DFT results

r2SCAN predicts that TiNiRuIr (Pmmm, #47) has a plasma frequency of 5.81 eV, a rms Fermi velocity of 4.59 ×10⁵ m/s, a resistivity times mean free path of 7.43 ×10⁻¹⁶ Ω m², a lowest plasma frequency of 4.99 eV, a highest plasma frequency of 6.21 eV and a resistivity times mean free path along best axis of 6.26 ×10⁻¹⁶ Ω m².

r2SCAN+rVV10 predicts that Nb2RhS6 (C2/m, #12) has a plasma frequency of 2.38 eV, a rms Fermi velocity of 4.38 ×10⁵ m/s, a resistivity times mean free path of 38.6 ×10⁻¹⁶ Ω m², a lowest plasma frequency of 0.38 eV, a highest plasma frequency of 3.89 eV and a resistivity times mean free path along best axis of 14.7 ×10⁻¹⁶ Ω m².

r2SCAN predicts that Y8PdAg2 (C2/m, #12) has a plasma frequency of 1.83 eV, a rms Fermi velocity of 2.06 ×10⁵ m/s, a resistivity times mean free path of 32.3 ×10⁻¹⁶ Ω m², a lowest plasma frequency of 1.67 eV, a highest plasma frequency of 2.09 eV and a resistivity times mean free path along best axis of 26.9 ×10⁻¹⁶ Ω m².

r2SCAN predicts that Zr6Rh5Cu (Immm, #71) has a plasma frequency of 4.53 eV, a rms Fermi velocity of 3.70 ×10⁵ m/s, a resistivity times mean free path of 9.82 ×10⁻¹⁶ Ω m², a lowest plasma frequency of 4.20 eV, a highest plasma frequency of 4.96 eV and a resistivity times mean free path along best axis of 8.13 ×10⁻¹⁶ Ω m².

r2SCAN predicts that YNiAs (P-6m2, #187) has a plasma frequency of 3.93 eV, a rms Fermi velocity of 4.73 ×10⁵ m/s, a resistivity times mean free path of 16.3 ×10⁻¹⁶ Ω m², a lowest plasma frequency of 3.76 eV, a highest plasma frequency of 4.02 eV and a resistivity times mean free path along best axis of 15.5 ×10⁻¹⁶ Ω m².

r2SCAN gives Ti4GaSb (P4/mcc, #124) a plasma frequency of 2.41 eV, a rms Fermi velocity of 2.72 ×10⁵ m/s, a resistivity times mean free path of 24.0 ×10⁻¹⁶ Ω m², a lowest plasma frequency of 2.28 eV, a highest plasma frequency of 2.63 eV and a resistivity times mean free path along best axis of 20.6 ×10⁻¹⁶ Ω m².

r2SCAN predicts that NbSb (P213) has a plasma frequency of 3.22 eV, a rms Fermi velocity of 3.23 ×10⁵ m/s and a resistivity times mean free path of 15.7 ×10⁻¹⁶ Ω m².

r2SCAN gives V2WRh9 (P4/mmm, #123) a plasma frequency of 5.29 eV, a rms Fermi velocity of 5.23 ×10⁵ m/s, a resistivity times mean free path of 9.71 ×10⁻¹⁶ Ω m², a lowest plasma frequency of 4.97 eV, a highest plasma frequency of 5.45 eV and a resistivity times mean free path along best axis of 9.24 ×10⁻¹⁶ Ω m².

r2SCAN predicts that CeCoIn5 (P4/mmm, #123) has a plasma frequency of 2.98 eV, a rms Fermi velocity of 4.07 ×10⁵ m/s, a resistivity times mean free path of 24.6 ×10⁻¹⁶ Ω m², a lowest plasma frequency of 2.74 eV, a highest plasma frequency of 3.09 eV and a resistivity times mean free path along best axis of 23.6 ×10⁻¹⁶ Ω m².

r2SCAN predicts that Ca3Ag8In (R3m) has a plasma frequency of 3.74 eV, a rms Fermi velocity of 5.35 ×10⁵ m/s, a resistivity times mean free path of 21.6 ×10⁻¹⁶ Ω m², a lowest plasma frequency of 3.47 eV, a highest plasma frequency of 4.23 eV and a resistivity times mean free path along best axis of 18.9 ×10⁻¹⁶ Ω m².

r2SCAN gives Zr2NiCu3Si4 (P-4m2, #115) a plasma frequency of 4.45 eV, a rms Fermi velocity of 6.83 ×10⁵ m/s, a resistivity times mean free path of 17.3 ×10⁻¹⁶ Ω m², a lowest plasma frequency of 4.44 eV, a highest plasma frequency of 4.45 eV and a resistivity times mean free path along best axis of 17.2 ×10⁻¹⁶ Ω m².

r2SCAN predicts that Y2Pd3P (Fmmm, #69) has a plasma frequency of 2.42 eV, a rms Fermi velocity of 4.02 ×10⁵ m/s, a resistivity times mean free path of 36.3 ×10⁻¹⁶ Ω m², a lowest plasma frequency of 0.94 eV, a highest plasma frequency of 2.96 eV and a resistivity times mean free path along best axis of 24.2 ×10⁻¹⁶ Ω m².

r2SCAN predicts that Ba2ZnIn3Al4 (P-4m2, #115) has a plasma frequency of 3.67 eV, a rms Fermi velocity of 7.07 ×10⁵ m/s, a resistivity times mean free path of 28.3 ×10⁻¹⁶ Ω m², a lowest plasma frequency of 1.91 eV, a highest plasma frequency of 4.28 eV and a resistivity times mean free path along best axis of 21.7 ×10⁻¹⁶ Ω m².

r2SCAN gives MnPd7P2 (I4/mmm, #139) a plasma frequency of 4.58 eV, a rms Fermi velocity of 5.47 ×10⁵ m/s, a resistivity times mean free path of 15.3 ×10⁻¹⁶ Ω m², a lowest plasma frequency of 4.53 eV, a highest plasma frequency of 4.69 eV and a resistivity times mean free path along best axis of 15.0 ×10⁻¹⁶ Ω m².

r2SCAN gives MgAuZn (P-62m, #189) a plasma frequency of 6.03 eV, a rms Fermi velocity of 9.99 ×10⁵ m/s, a resistivity times mean free path of 14.1 ×10⁻¹⁶ Ω m², a lowest plasma frequency of 5.89 eV, a highest plasma frequency of 6.31 eV and a resistivity times mean free path along best axis of 12.6 ×10⁻¹⁶ Ω m².

r2SCAN predicts that La3NiPt (C2/m, #12) has a plasma frequency of 2.62 eV, a rms Fermi velocity of 2.85 ×10⁵ m/s, a resistivity times mean free path of 22.0 ×10⁻¹⁶ Ω m², a lowest plasma frequency of 2.23 eV, a highest plasma frequency of 3.05 eV and a resistivity times mean free path along best axis of 16.5 ×10⁻¹⁶ Ω m².

r2SCAN+U predicts that EuCu3Mn4O12 (Im-3) has a plasma frequency of 1.92 eV, a rms Fermi velocity of 1.84 ×10⁵ m/s, a resistivity times mean free path of 40.6 ×10⁻¹⁶ Ω m² and a spin polarisation of current of 99 %.

r2SCAN+rVV10 predicts that Ag3ThBr2Cl6 (C2/m, #12) has a plasma frequency of 1.27 eV, a rms Fermi velocity of 1.68 ×10⁵ m/s, a resistivity times mean free path of 55.6 ×10⁻¹⁶ Ω m², a lowest plasma frequency of 1.05 eV, a highest plasma frequency of 1.52 eV and a resistivity times mean free path along best axis of 41.0 ×10⁻¹⁶ Ω m².

r2SCAN predicts that Y3Ag4Ge2Si2 (Immm) has a plasma frequency of 2.96 eV, a rms Fermi velocity of 5.67 ×10⁵ m/s, a resistivity times mean free path of 34.6 ×10⁻¹⁶ Ω m², a lowest plasma frequency of 2.05 eV, a highest plasma frequency of 3.74 eV and a resistivity times mean free path along best axis of 24.7 ×10⁻¹⁶ Ω m².

r2SCAN gives LaRh4Ge6 (I-42m, #121) a plasma frequency of 2.82 eV, a rms Fermi velocity of 4.19 ×10⁵ m/s, a resistivity times mean free path of 27.7 ×10⁻¹⁶ Ω m², a lowest plasma frequency of 0.96 eV, a highest plasma frequency of 3.38 eV and a resistivity times mean free path along best axis of 19.4 ×10⁻¹⁶ Ω m².

r2SCAN predicts that YMgSi2 (Pnma, #62) has a plasma frequency of 3.01 eV, a rms Fermi velocity of 5.29 ×10⁵ m/s, a resistivity times mean free path of 29.9 ×10⁻¹⁶ Ω m², a lowest plasma frequency of 1.88 eV, a highest plasma frequency of 4.37 eV and a resistivity times mean free path along best axis of 15.4 ×10⁻¹⁶ Ω m².

r2SCAN gives NiPd2Pt5 (I4/mmm, #139) a plasma frequency of 5.15 eV, a rms Fermi velocity of 3.79 ×10⁵ m/s, a resistivity times mean free path of 8.21 ×10⁻¹⁶ Ω m², a lowest plasma frequency of 4.60 eV, a highest plasma frequency of 5.41 eV and a resistivity times mean free path along best axis of 7.46 ×10⁻¹⁶ Ω m².

r2SCAN predicts that Ta4Nb2Fe7 (R-3m, #166) has a plasma frequency of 2.23 eV, a rms Fermi velocity of 1.89 ×10⁵ m/s, a resistivity times mean free path of 20.5 ×10⁻¹⁶ Ω m², a lowest plasma frequency of 1.44 eV, a highest plasma frequency of 2.53 eV and a resistivity times mean free path along best axis of 16.1 ×10⁻¹⁶ Ω m².

r2SCAN gives HfTa5Ru6 (Cmmm) a plasma frequency of 4.34 eV, a rms Fermi velocity of 3.46 ×10⁵ m/s, a resistivity times mean free path of 10.3 ×10⁻¹⁶ Ω m², a lowest plasma frequency of 3.68 eV, a highest plasma frequency of 5.20 eV and a resistivity times mean free path along best axis of 6.69 ×10⁻¹⁶ Ω m².